| Formula | Method | Remark | Schottky barrier to the conduction band [eV] | Schottky barrier to the valence band [eV] |
|---|---|---|---|---|
| monolayer HfSe2 on Rh(100) | r2SCAN+rVV10 with HSE06 band edges | this method failed a lab check: a barrier's change between two contacts, against spectra | 0.354 | 0.782 |
| P63/mmc Pm(0001) on P41212 SiO2(101) | r2SCAN+rVV10 with HSE06 band edges | this method failed a lab check: a barrier's change between two metals on one substrate; 4f levels left out | 1.76 | 5.79 |